First-principles data

formula; space group; theory; remark; result
Mg3Al3N5; R3m, #160; hybrid DFT (HSE06); -; "unit cell volume (hexagonal axes, 33 atoms) 367.6 Å³; volume per atom 11.14 Å³"
FePd; Pm-3m, #221; rev-vdW-DF2; not the ground state; unit cell volume (Z = 1) 27.60 Å³
Sr2Au3Ge; R-3m; optB88-vdW; -; "unit cell volume (hexagonal axes) 420.0 Å³; number of atoms in the cell 18; volume per atom 23.33 Å³"
Na; Im-3m, #229; DFT-PBE; -; "unit cell volume 72.92 Å³; number of atoms in the cell 2; volume per atom 36.46 Å³"
Na5LiSbAs; R3m; PET-OMat-S (machine-learned potential); -; "unit cell volume (hexagonal axes) 635.6 Å³; number of formula units Z 3"
CsCl-type LaMg; -; DFT-PBE; -; unit cell volume (2 atoms) 62.44 Å³
GaAl3P3Sb; Pmm2, #25; WC; -; "unit cell volume 179.6 Å³; number of formula units Z 1"
CsMgBi; P4/nmm, #129; DFT-PBEsol; -; "unit cell volume 224.3 Å³; number of formula units Z 2"
MgAuCuGa; F-43m, #216; hybrid DFT (HSE06); -; "unit cell volume 251.5 Å³; number of atoms in the cell 16"
BaSrTi2O6; P4/mmm, #123; PET-OMAD-S (machine-learned potential); -; unit cell volume (10 atoms) 121.6 Å³
NaLi2Rh3O6; R-3; DFT (r2SCAN); -; unit cell volume (hexagonal axes, Z = 3) 368.4 Å³
Mg3Pb3Cu4In4; C2/m, #12; DFT-PBEsol; -; "unit cell volume 577.5 Å³; number of atoms in the cell 28"
TiRh3; P63/mmc; DFT (r2SCAN); -; "unit cell volume 111.9 Å³; number of formula units Z 2"
gamma-InSe; R3m; rVV10; -; "unit cell volume (hexagonal axes) 369.2 Å³; number of formula units Z 6"
BaCaZr2O6; Amm2, #38; MACE-MPA-0 (machine-learned potential); -; "unit cell volume (20 atoms) 301.8 Å³; volume per atom 15.09 Å³"
NaGaS2; I-42d, #122; PET-MAD-S 1.6 (machine-learned potential); -; "unit cell volume (Z = 4) 364.2 Å³; volume per atom 22.76 Å³"
V2CP MAX phase; -; DFT (r2SCAN); -; "unit cell volume 88.30 Å³; number of atoms in the cell 8"
TaMoPd2; Cmmm, #65; PET-OMAD-S (machine-learned potential); -; "unit cell volume (Z = 2) 121.5 Å³; volume per atom 15.18 Å³"
Pt3Se2; R32, #155; hybrid DFT (HSE06); -; "unit cell volume (hexagonal axes) 279.5 Å³; number of atoms in the cell 15"
Ru6Al5Si; Cmmm, #65; hybrid DFT (HSE06); -; "unit cell volume 310.0 Å³; number of formula units Z 2"
Cs2MoOF5; I4mm; DFT (r2SCAN); -; unit cell volume (18 atoms) 380.5 Å³
Al2Hf2O7; C2/m; r2SCAN+rVV10; -; "unit cell volume (22 atoms) 264.9 Å³; volume per atom 12.04 Å³"
K3SeH; Pm-3m, #221; DFT (LDA); -; "unit cell volume 122.0 Å³; number of formula units Z 1"
SrCu3Si2; P6/mmm, #191; DFT (r2SCAN); -; "unit cell volume (6 atoms) 96.18 Å³; volume per atom 16.03 Å³"